Calculated properties

Ge$_{6}$HgIn$_{14}$S$_{28}$ (P$\bar{1}$) by r²SCANh → E$_{form}$ -0.57 eV atom⁻¹
NaPHSe3 (C2/m) by r²SCAN shifted to the HSE06 gap → calculated offset of the absorption onset above the band gap 0.49 eV, direct optical absorption onset E$_{onset}$ at 10 μm⁻¹ 3.19 eV, absorption coefficient at 589 nm from direct transitions 0.00 per μm, ideal PCE at 0.5 μm absorber thickness (direct transitions only) 10.9 %
intermetallic NbCo$_{9}$Al$_{2}$ (P4/mmm) by DFT (r2SCAN) → lightness in the CIE L*a*b* color space 79, CIE a* 4, CIELAB b* (+ yellow, − blue) 0.00, chroma C* 4
R-3m Sb(0001) on P63/mmc InGaO3(0001) by r²SCAN+rVV10 → shortest nearest-neighbour distance across the interface 2.48 angstrom, interfacial dipole energy -0.07 eV
manganese carbide (Mn$_{2}$C) (Pnnm), 90° spiral magnetic order by DFT (r2SCAN) → net spin moment 0.00 μB per atom
BrFGdH (R$\bar{3}$m) by r²SCAN+rVV10 shifted to the HSE06 gap → long-wavelength refractive index 1.91, ε$_{∞}$ 3.64, index of refraction at 589 nm 1.94, zero-frequency electronic birefringence Δn(0) 0.077, Δn at 589 nm 0.084, V-number 42
AgAl$_{3}$As$_{2}$Te$_{2}$ (P$\bar{4}$m2), point defect Mg$_\text{Al}$, Wyckoff 2f, x = 0.5, y = 0.5, z = 0.28, most favourable chemical potentials for this defect by r²SCAN+rVV10 with HSE06 band edges (remark: further charges may be stable) → formation energy E$_{f}$ of the defect with charge -1 for a Fermi level at the top of the valence band 0.96 eV
AlAs$_{4}$GaIn$_{4}$P$_{2}$ (Cm), biaxial ε$_{∥}$ = -0.75%, (001) plane by DFT (PBEsol) → lowest ω$_{opt}$(Γ) (< 0 if imaginary) 40.11 cm^-1
BaSr3Zn (Pm-3m) by DFT (r2SCAN) → mean ε2 over 800–2500 nm (interband only, no Drude term) 27
AsCa$_{3}$N (Pnma) by DFT (r2SCAN) → Fröhlich polaron constant α of conduction electrons 1.20, polaron binding energy for electrons 47 meV, polaron mass for electrons 0.50 mₑ, hole–LO-phonon Fröhlich coupling α$_{h}$ 1.21, hole polaron stabilization energy 48 meV, hole polaron effective mass 0.53 mₑ
intermetallic Pt$_{5}$Cu (P4/mmm) by OFR2 → D(E) averaged from about 0.2 eV below to about 0.2 eV above E$_{F}$ 1.456 states/eV per atom
La2MgAg4Sn3 (P-4m2) by DFT (r2SCAN) → number of electrons in occupied 5s states per Sn atom 1.5, centre of gravity of the occupied Sn 5s states with respect to the Fermi energy -7.60 eV, number of electrons in occupied 5p states per Sn atom 3.3, centre of gravity of the occupied Sn 5p states with respect to the Fermi energy -2.39 eV
CdAs$_{2}$(100) [I4$_{1}$22] on a PtS$_{2}$(0001) [P$\bar{3}$m1] substrate by r²SCAN+rVV10 → work of separation 0.408 J/m2, shortest nearest-neighbour distance across the interface 2.75 angstrom, interfacial dipole energy -0.679 eV
CN$_{4}$O$_{3}$Sc$_{8}$ (R$\bar{3}$m) by DFT (r2SCAN) → λ$_{dip}$ (reflectance) 700 nm, reflectance at the dip 5 %
MgSeO4 (I-4) by SevenNet-l3i5+D3(BJ) (machine-learned potential) → E$_{form}$ -1.37 eV atom⁻¹ [measured: MgSeO4 (phase not stated): formation enthalpy = -968.04 kJ/mol (298 K)]
chalcopyrite copper gallium telluride (I$\bar{4}$2d), temperature: 300 by Boltzmann equation in r²SCAN → r2SCAN BTE lattice thermal conductivity at 300 K, averaged over x, y and z 11.83 W/(m·K), κ$_{lat}$ along the lowest-conductivity axis (T = 300 K, BTE, r²SCAN) 11.83 W/(m·K), max/min LTC anisotropy at 300 K (DFT-r2SCAN + BTE) 1.00, mean ratio of phonon line width to phonon frequency at 300 K (DFT-BTE, r2SCAN) 1.00 %, coherence fraction κ$_{C}$/(κ$_{P}$ + κ$_{C}$) at 300 K from r2SCAN BTE calculations 1.26 % [measured: thermal conductivity = 0.064 W/(cm K) (chalcopyrite)]
HfNbO3N (P21) by hybrid DFT (HSE06) → net spin moment 0.00 μB per atom
BaF$_{7}$MgSb (P2$_{1}$/c) by DFT (r2SCAN) → number of electrons in occupied 5p states per Ba atom 6.0, barium 5p band centre (filled states only, valence band top at zero) -10.07 eV, number of electrons in occupied 5s states per Sb atom 1.7, antimony 5s band centre (filled states only, valence band top at zero) -5.09 eV, number of electrons in occupied 5p states per Sb atom 1.1, antimony 5p band centre (filled states only, valence band top at zero) -4.27 eV
Cs2Mg(H2P2O7)2·2H2O (P-1), electrons by HSE06 + SOC → maximum S²σ/τ at 300 K 2.9 ×10¹⁰ W/(m K² s), maximum S²σ/τ at 600 K 8.1 ×10¹⁰ W/(m K² s), maximum S²σ/τ at 900 K 15 ×10¹⁰ W/(m K² s)
C$_{8}$H$_{2}$Br$_{4}$S$_{2}$ (C2/c) by r²SCAN+rVV10 → E$_{form}$ 0.20 eV atom⁻¹
C$_{4}$H$_{4}$Br$_{4}$O$_{4}$Pb$_{3}$ (Pbcn) by r²SCAN+rVV10 → number of electrons in occupied 2p states per C atom 2.4, carbon 2p band centre (filled states only, valence band top at zero) -5.25 eV, number of electrons in occupied 2p states per O atom 4.7, oxygen 2p band centre (filled states only, valence band top at zero) -3.42 eV, number of electrons in occupied 4p states per Br atom 5.4, bromine 4p band centre (filled states only, valence band top at zero) -1.35 eV
orthorhombic Sm2SiO4Te (Pbcm, No. 57) by DFT (r2SCAN) → effective hole mass parallel to b 0.38 mₑ, m*$_{h}$,a 9.0 mₑ, m*$_{h}$,∥c 10 mₑ
indium chromium fluoride (InCrF$_{4}$) (C2/m) by hybrid DFT (HSE06) → max abs(m) in Cr atomic spheres 2.41 μ_B
Ba$_{2}$Mg$_{4}$STe$_{5}$ (C2) by DFT (r2SCAN) → E$_{form}$ -1.41 eV atom⁻¹